Calculated properties

ordered Zr2Si2AsSe0.5S0.5 [P4/nmm] | r²SCAN | net moment 0.0 μB per atom
intermetallic Ni3Pt [I4/mmm] | r²SCAN | net moment 0.7 μB per atom [expt.: Ni0.75Pt0.25 (alloy): saturation moment per atom 0.44 μB]